Simulation summary

| Formula | Space group | System | Method | Remark | Result |
|---|---|---|---|---|---|
| MoO4Y | C2/c | - | HSE06 hybrid DFT | - | high-frequency dielectric constant 4.66; RI 2.16; birefringence 0.169; sub-bandgap reflectance 0.135; α_el 9.59 Å³ per formula unit |
| FePd9Sb2 | P4/mmm | - | r2SCAN meta-GGA | - | Fe 3d partial density of states at the Fermi level per eV per Fe atom 1.23; Pd 4d partial density of states at the Fermi level per eV per Pd atom 0.28; Sb 5s partial density of states at the Fermi level per eV per Sb atom 0.025; Sb 5p partial density of states at the Fermi level per eV per Sb atom 0.48 |
| CaCu3Sn2 | C2/m | - | r2SCAN meta-GGA | - | V/N 20.0 Å³/atom |
| Ir3ReY2 | R-3m | (20-25) surface | r2SCAN meta-GGA | - | electron work function 3.38 eV |
| Ga5InZn | P4/mmm | - | r2SCAN meta-GGA | - | DOS at E_F 0.36 per eV per atom |
| AcO6UY | P-31c | - | r2SCAN meta-GGA | - | conduction-band density-of-states effective mass 50 m₀; 300 K effective density of conduction-band states N_C 8.8e+21 cm⁻³; ΔE to next CB 0.00 eV; hole effective mass 3.7 m₀; hole DOS mass m_dh 4.6 m₀; effective density of states for holes at T = 300 K 2.4e+20 cm⁻³ |
| GaNaO12P3Ta | R3c | - | r2SCAN meta-GGA | - | energy above the ground-state hull 2 meV per atom; cohesive energy E_c 5.67 eV/atom; calculated density 3.99 g/cm³; heat of formation with spin-orbit effects included -2.547 eV/atom |
| RuRh3Zn2 | P4/mmm | - | r2SCAN meta-GGA | - | hyperbolic window width 0.00 eV; avg. Im ε_inter for λ from 800 to 2500 nm 69 |
| LiMnNp2O8 | Cmmm | - | r2SCAN+U | - | energy above the ground-state hull 73 meV per atom; calculated density 7.60 g/cm³ |
| La3Se6Y | R-3 | - | r2SCAN+rVV10 | - | basal-plane hole effective mass 1.2 m₀; hole effective mass along the c axis 3.3 m₀ |
| CdO7P2Rb2 | P2_1/c | - | r2SCAN meta-GGA | - | conduction-band effective mass 0.55 m₀ |
| Si2CN4(100) [Aea2] deposited on GeSe(100) [Pnma] | - | - | r2SCAN+rVV10 with HSE06 band edges | - | valence band offset (film relative to the substrate) -1.83 eV; conduction band offset (film relative to the substrate) 2.60 eV |
| Hf5S8 | C2/m | - | r2SCAN meta-GGA | - | stiffness coefficient c44 52.4 GPa; stiffness coefficient c55 46.9 GPa; stiffness coefficient c66 44.7 GPa; stiffness coefficient c15 1.9 GPa; stiffness coefficient c25 -7.8 GPa; stiffness coefficient c35 5.8 GPa |
| ordered Hg0.5Cd0.25Zn0.25S | I-42m | - | DD-RSH-CAM with spin-orbit coupling | - | calculated electronic band gap 1.75 eV |
| Al9Co2Sr | I4_1/amd | - | r2SCAN meta-GGA | - | real relative permittivity (n² − k²) at 633 nm 1.7; dielectric loss factor ε″ at 633 nm wavelength 29 |
| Fe36Co34B30 metallic glass | - | - | r2SCAN meta-GGA | a learned potential made the glass | harmonic specific heat at 100 K 0.220 J/g·K; harmonic specific heat at 150 K 0.325 J/g·K; harmonic specific heat at 200 K 0.395 J/g·K; harmonic specific heat at 250 K 0.441 J/g·K; harmonic specific heat at 300 K 0.473 J/g·K; harmonic specific heat at 400 K 0.511 J/g·K |
| NNb4Ni2 | Fd-3m | dilute Cr dopant | r2SCAN meta-GGA | it replaces Nb | dissolution enthalpy under solute-saturated conditions 0.35 eV; misfit volume ΔV -5.7 Å³ per solute atom; μ_solute 1.9 μB |
| MgAgBi | F-43m | (110) surface, 7.0 Å film | DFT-LDA | doubtful: it includes the strain energy of another functional's geometry | surface energy 0.70 J m⁻² |
| BrFRb2 | P4/nmm | - | r2SCAN+rVV10 shifted to the HSE06 gap | - | n_o(589 nm) 1.57; c-axis refractive index at 589 nm 1.56 |
| Se4WZn | C2/c | - | optB88-vdW | - | N(E) within ~0.4 eV of E_F 0.296 states/eV per atom |
| Cr2K2S6Ti | C2/m | - | r2SCAN with spin–orbit coupling | - | magnetocrystalline anisotropy energy per unit volume 0.015 MJ/m³; magneto-crystalline anisotropy energy E_MCA 0.011 meV per magnetic atom |
| Na2PSe4Tl | I-42m | - | DFT (PBEsol) | - | conduction-band effective mass 0.91 m₀ |
| As2BSc4 | I4/mmm | - | HSE06 hybrid DFT | doubtful: it includes the strain energy of another functional's geometry | E_f -0.96 eV/atom |
| AuCu2Se4V | P3_1 | temperature: 600, bands: hse06, carriers: holes, doping: 19 | AMSET without the carriers' screening of phonons (r2SCAN's bands fitted to HSE06's, with spin-orbit coupling) | - | thermoelectric power from AMSET for 10¹⁹ holes/cm³ at 600 K 485 μV K⁻¹; (S²σ)_max for hole doping (AMSET, T = 600 K) 50.3 μW/(cm K²); doping-optimised p-type AMSET power factor along the most favourable axis at 600 K 52.8 μW/(cm K²); thermoelectric power factor (PF) anisotropy ratio, best/worst axis, with hole doping optimized for the best axis (AMSET, T = 600 K) 1.2; maximum p-type thermoelectric figure of merit at 600 K (assumed κ_L) 1.65 |